r2SCAN+rVV10 gives hexagonal NbSe₂(0001) on a cubic GdSb(100) substrate a work per unit area to separate the interface into two free surfaces of 0.77 J/m2, a shortest film–substrate distance of 3.01 angstrom and a ΔΦ (NbSe₂ relative to GdSb) of 1.72 eV.
r2SCAN+rVV10 gives an Au(001)/Mo₂C(111) stack a reversible work per unit area to separate the interface into two free surfaces of 3.07 J/m2, a work of adhesion (lesser of the work of separation and twice the metal surface energy) of 2.79 J/m2, a contact angle of 0 ° and a separation between the metal and substrate slabs of 1.33 angstrom.
r2SCAN+rVV10 predicts that monoclinic ScAl₃N₄(010) [wurtzite (11-20)] on a monoclinic Ta₂O₅(100) substrate has a work per unit area to separate the interface into two free surfaces of 2.67 J/m2, a shortest film–substrate distance of 1.84 angstrom and a potential step due to the interface dipole of -2.19 eV.
r2SCAN+rVV10 gives tetragonal CuAlS₂(110) on a rhombohedral CaCO₃(213̄4) substrate a work per unit area to separate the interface into two free surfaces of 0.86 J/m2, a shortest film–substrate distance of 1.82 angstrom and a potential step due to the interface dipole of 1.99 eV.
r2SCAN+rVV10 predicts that I-4 Zr3Te(110) on Fm-3m Rb2Se(110) (remark: this method failed a lab check: work of separation) has a work per unit area to separate the interface into two free surfaces of 1.07 J/m2.
r2SCAN+rVV10 gives hexagonal SrAg₅(112̄1) on a cubic MnS(100) substrate (remark: this method failed a lab check: work of separation) a work per unit area to separate the interface into two free surfaces of 0.861 J/m2.
r2SCAN+rVV10 predicts that tetragonal ScPO₄(100) on a hexagonal CuScO₂(101̄0) substrate has a work per unit area to separate the interface into two free surfaces of 0.48 J/m2, a shortest film–substrate distance of 2.39 angstrom and a potential step due to the interface dipole of -0.55 eV.
r2SCAN+rVV10 gives P63mc CdS(11-20) on F-43m ScAuSn(110) a work per unit area to separate the interface into two free surfaces of 1.43 J/m2, a shortest film–substrate distance of 2.49 angstrom and a potential step due to the interface dipole of 0.48 eV.
r2SCAN+rVV10 predicts that cubic PtP₂(100) on a tetragonal Ba₂ZnN₂(001) substrate has a work per unit area to separate the interface into two free surfaces of 1.35 J/m2, a shortest film–substrate distance of 1.68 angstrom and a potential step due to the interface dipole of 4.43 eV.
r2SCAN+rVV10 gives a Cr(110)/Ta₂O₅(111) stack (remark: this method failed a lab check: a work of adhesion's change between two substrates) a reversible work per unit area to separate the interface into two free surfaces of 1.86 J/m2, a work of adhesion (lesser of the work of separation and twice the metal surface energy) of 1.86 J/m2 and a contact angle of 114 °.
r2SCAN+rVV10 gives orthorhombic Cu₂GeTe₃(010) on a hexagonal CdS(112̄0) substrate (remark: this method failed a lab check: work of separation) a work per unit area to separate the interface into two free surfaces of 0.35 J/m2.
r2SCAN+rVV10 gives cubic PrHg(111) on a hexagonal Ti₂AlC(0001) substrate a work per unit area to separate the interface into two free surfaces of 2.76 J/m2, a shortest film–substrate distance of 2.89 angstrom and a ΔΦ (PrHg relative to Ti₂AlC) of -0.99 eV.
r2SCAN+rVV10 gives hexagonal C(0001) on a tetragonal ZrSiS(001) substrate a work per unit area to separate the interface into two free surfaces of 0.341 J/m2, a shortest film–substrate distance of 3.50 angstrom and a ΔΦ (C relative to ZrSiS) of -0.530 eV.
r2SCAN+rVV10 predicts that I-4 Ni3P(110) on Cmcm ZrSi(111), fit 3 has a work per unit area to separate the interface into two free surfaces of 2.98 J/m2, a shortest film–substrate distance of 2.15 angstrom and a ΔΦ (Ni₃P relative to ZrSi) of 0.667 eV.
r2SCAN+rVV10 predicts that cubic NbC(100) on a cubic BeTe(110) substrate (remark: this method failed a lab check: work of separation) has a work per unit area to separate the interface into two free surfaces of 0.582 J/m2.
r2SCAN+rVV10 predicts that cubic ScRh₃(100) on a tetragonal WO₃(001) substrate (remark: this method failed a lab check: work of separation) has a work per unit area to separate the interface into two free surfaces of 2.26 J/m2.